Simulation summary

W5O12 (tungsten oxide) in #60 / r2SCAN+U / unit cell volume 1252 Å³ / number of formula units Z 4 / volume per atom 18.41 Å³
PbZn2N2 (lead zinc nitride) in #10 / PET-OMat-S (machine-learned potential) / conventional cell volume 77.29 Å³ / number of atoms in the cell 5 / volume per atom 15.46 Å³
Mg2ZnO3 (magnesium zinc oxide) in #63 / PBEsol / unit cell volume (24 atoms) 267.5 Å³
Co3S4 (cobalt sulfide) in #227 / HSE06 / unit cell volume (56 atoms) 871.9 Å³
InGaAsSb in P3m1 / PET-OMAD-S (machine-learned potential) / unit cell volume (4 atoms) 114.1 Å³ / volume per atom 28.53 Å³
Zr2CuH2 (zirconium copper hydride) in #139 / r²SCAN / volume of the unit cell (Z = 2) 124.9 Å³
KGeSb in #62 / r2SCAN+rVV10 / conventional cell volume 842.4 Å³ / number of formula units Z 8
TiSiO4 in #5 / PBEsol / unit cell volume (24 atoms) 449.1 Å³